- Cu3AsSe3S (Cm): r2SCAN unit-cell volume (16 atoms) 328.6 Å³, volume per atom 20.54 Å³
- HgCdSe2 (I-42d): BLYP unit-cell volume 500.2 Å³, number of atoms in the cell 16
- RbSmO2 (R-3m): r2SCAN+rVV10 unit-cell volume (hexagonal axes) 215.8 Å³, number of atoms in the cell 12
- MnNiSb (R-3m): r2SCAN unit-cell volume (hexagonal axes, 18 atoms) 307.6 Å³
- RbNaCa2I6 (R-3): r2SCAN+rVV10 unit-cell volume (hexagonal axes) 2546 Å³, number of atoms in the cell 60
- ordered In0.5Al0.5P (I-42d): revPBE unit-cell volume 381.1 Å³, number of atoms in the cell 16
- B4N3As (Pmm2): SCAN unit-cell volume 60.75 Å³, number of formula units Z 1
- Au2CuPbS4 (I-42m): PET-OMat-S (machine-learned potential) unit-cell volume 371.8 Å³, number of formula units Z 2, volume per atom 23.24 Å³
- Sc2NbZn (P4/mmm): r2SCAN unit-cell volume (4 atoms) 78.05 Å³
- Ce3Pd3Bi4 (I-43d): r2SCAN unit-cell volume 1032 Å³, number of formula units Z 4
- Cu4CoSn2S7 (C2): PET-OMat-S+D3(BJ) (machine-learned potential) (remark: not the ground state) unit-cell volume (Z = 2) 539.1 Å³, volume per atom 19.25 Å³
- BaCuGaP2 (Cccm): r2SCAN unit-cell volume (40 atoms) 826.4 Å³